Simulation summary

According to DFT (r2SCAN), cubic Sc₃InO (Pm3̄m, No. 221) has a root mean square Fermi speed of 0.35 ×10⁶ m/s, a coupling weighted logarithmic mean phonon energy of 25 meV, a coupling weighted root mean square phonon energy of 29 meV, a lambda times mean square phonon energy of 300 meV², a phonon energy below which half of lambda lies of 27 meV and a highest phonon energy of 56 meV.